- orthorhombic CaAgSi2 (calcium silver silicide) (space group Cmcm): DFT-r2SCAN cell volume (Z = 4) 314.1 Å³
- orthorhombic Pb2ScNbO6 (lead scandium niobium oxide) (space group Pmm2): DFT-PBEsol cell volume 136.5 Å³, number of formula units Z 1, volume per atom 13.65 Å³
- tetragonal SnZn2SiN4 (space group I-4): PET-MAD-S 1.6 (machine-learned potential) cell volume 188.4 Å³, number of atoms in the cell 16, volume per atom 11.78 Å³
- Hg2Zn8S2Te3Se5 (space group C2): DFT-PBEsol cell volume 979.9 Å³, number of formula units Z 2
- rhombohedral LiSc2BiO6 (lithium scandium bismuth oxide) (space group R3): DFT-PBEsol cell volume (hexagonal axes) 356.9 Å³, number of formula units Z 3, volume per atom 11.90 Å³
- orthorhombic K4BaH6 (potassium barium hydride) (space group Cmcm): DFT-r2SCAN cell volume 972.0 Å³, number of formula units Z 4
- cubic Fe-Zn compound FeZn (space group Pm-3m): DFT-HSE06 cell volume 27.12 Å³, number of atoms in the cell 2
- Mg2CoH4 (space group Fd-3m): DFT-r2SCAN cell volume 508.5 Å³, number of formula units Z 8, volume per atom 9.080 Å³